Calculated properties

When KSc2FeO6 (R-3) (on the lattice of KLa2FeO6) is calculated with r2SCAN, the lowest zone-centre optic mode frequency (negative when imaginary) is 49.46 cm⁻¹.

We ran Tersoff (force field) on Si3C (Imm2) and found that its lowest zone-centre optic mode frequency (negative when imaginary) is 185.1 cm⁻¹.

We ran PBEsol on wolframite-type scandium tantalate and found that its lowest zone-centre optic mode frequency (negative when imaginary) is 112.7 cm⁻¹, its average κ_L at 300 K is 8.425 W m-1 K-1 and its directionally averaged lattice thermal conductivity at 300 K without isotope scattering is 8.428 W m-1 K-1.

We ran r2SCAN on CsKAuP (Ama2) and found that its lowest zone-centre optic mode frequency (negative when imaginary) is 36.33 cm⁻¹, its direction-averaged optical dielectric constant is 6.164 and its long-wavelength index of refraction (isotropic average) is 2.483.

We ran LDA on L12 AuNi₃ and found that its lowest zone-centre optic mode frequency (negative when imaginary) is 144.7 cm⁻¹.

When TaWSe₂Te₂ (P3m1, trigonal) (+1% equibiaxial strain in (0001), other strain components zero) is calculated with rVV10, the lowest zone-centre optic mode frequency (negative when imaginary) is 17.26 cm⁻¹.

When Ta3Nb4 (I4/mmm) is calculated with PBEsol, the lowest zone-centre optic mode frequency (negative when imaginary) is 39.32 cm⁻¹.

When NbRh3 (Pm-3m) is calculated with WC, the lowest zone-centre optic mode frequency (negative when imaginary) is 151.5 cm⁻¹.

We ran r2SCAN on delta-AuSn (P63/mmc) (+2.4% biaxial strain in the (0001) plane, other dimensions held) and found that its lowest zone-centre optic mode frequency (negative when imaginary) is 37.84 cm⁻¹.

When CdAl₂SnO₆ (P3̄m1, trigonal) is calculated with rVV10, the lowest zone-centre optic mode frequency (negative when imaginary) is 57.88 cm⁻¹.

When N (P63/mmc) (at 1 GPa) is calculated with HSE06+D3, the lowest zone-centre optic mode frequency (negative when imaginary) is -53.48 cm⁻¹.

When InGa3AlP5 (Imm2) is calculated with PBEsol, the lowest zone-centre optic mode frequency (negative when imaginary) is 62.37 cm⁻¹.